Calculated properties

We ran DFT-LDA on CsCl-type LaZn in Pm-3m and found that its unit cell volume (Z = 1) is 49.52 Å³.
When NiK2Cs2O4 in Cm is calculated with r2SCAN meta-GGA, the volume of the conventional unit cell (18 atoms) is 380.6 Å³.
We ran PET-OMAD-S (machine-learned potential) on NaSbTe2 in R-3m and found that its cell volume (hexagonal axes) is 373.4 Å³ and its number of formula units Z is 3.
When K3B6O10Cl in R3m is calculated with revPBE+D3, the conventional cell volume (hexagonal axes) is 793.8 Å³ and the number of atoms in the cell is 60.
We ran r2SCAN meta-GGA on ScGe in Pnma and found that its volume of the unit cell (8 atoms) is 152.3 Å³.
We ran HSE06+D3 on In2CaSbAs in P-3m1 and found that its unit cell volume is 279.5 Å³ and its number of formula units Z is 2.
When In4PN2Sb in P-4m2 is calculated with PET-OMAD-S (machine-learned potential), the unit cell volume (8 atoms) is 174.2 Å³.
When Na2PtBr6 in P-31m is calculated with r2SCAN+rVV10, the unit cell volume (9 atoms) is 267.3 Å³.
When Mo3Ca4O10 in I4/mmm is calculated with r2SCAN meta-GGA, the conventional cell volume (Z = 2) is 427.4 Å³ and the volume per atom is 12.57 Å³.
When Ca2GaNbO6 in I4/m is calculated with DFT (PBEsol), the cell volume V is 229.1 Å³, the number of atoms in the cell is 20 and the volume per atom is 11.45 Å³.
We ran r2SCAN meta-GGA on CsPbH in R-3m and found that its volume of the conventional unit cell (hexagonal axes, 18 atoms) is 640.4 Å³.
We ran r2SCAN meta-GGA on Ti5Hf4Sr6O24 in Cm and found that its unit cell volume is 991.4 Å³, its number of atoms in the cell is 78 and its volume per atom is 12.71 Å³.
When Mo2Mg6O9 in C2/m is calculated with r2SCAN+U, the conventional cell volume (68 atoms) is 692.9 Å³.
We ran HISS on Al3Rh2Mn in P4/mmm and found that its conventional cell volume is 82.03 Å³ and its number of atoms in the cell is 6.
We ran SevenNet-l3i5 (machine-learned potential) on ordered Ba0.5Sr0.5NbO3 in P4/mmm and found that its cell volume is 140.2 Å³ and its number of atoms in the cell is 10.
We ran HSE06 hybrid DFT on Zn2CuAu2Zr in C2/m and found that its volume of the unit cell (Z = 2) is 200.0 Å³ and its volume per atom is 16.66 Å³.
When PaCuSr2O6 in P2_1/c is calculated with r2SCAN meta-GGA, the unit cell volume (Z = 2) is 273.2 Å³.
When Al3Sn in Pm-3m is calculated with r2SCAN meta-GGA, the volume of the conventional unit cell is 75.41 Å³ and the number of formula units Z is 1.
We ran DFT (PBE) on PbCdS2 in P3m1 and found that its unit-cell volume is 122.8 Å³ and its number of formula units Z is 1.
We ran r2SCAN+D3(BJ) on LiC in P-6m2 and found that its unit cell volume (Z = 1) is 15.53 Å³.
When BiTi2 in I4/mmm is calculated with HSE06 hybrid DFT, the cell volume is 240.1 Å³ and the number of formula units Z is 4.
When CsNa2BN2 in I4/mmm is calculated with MS1, the cell volume V (Z = 2) is 202.0 Å³.
When Al8P6Te3 in P3m1 is calculated with r2SCAN meta-GGA, the unit cell volume (Z = 2) is 784.7 Å³.
When PbTe in R-3m is calculated with r2SCAN meta-GGA, the conventional cell volume (hexagonal axes, 12 atoms) is 471.5 Å³ and the volume per atom is 39.29 Å³.